Q: What does r²SCAN give for Hg2MgTe3 [Cc]?
A: The unit cell volume (24 atoms) is 837.4 Å³ and the volume per atom is 34.89 Å³.

Task: estimate the PBEsol result for MgCa3O4 [P4/mmm].
Answer: unit cell volume 101.3 Å³, number of formula units Z 1 and volume per atom 12.66 Å³

Task: estimate the r²SCAN result for rock-salt MgSe.
Answer: unit cell volume 163.1 Å³ and number of atoms in the cell 8

Task: estimate the r²SCAN result for Al4AuPt5Ca2 [Cmmm].
Answer: unit cell volume 429.4 Å³ and number of atoms in the cell 24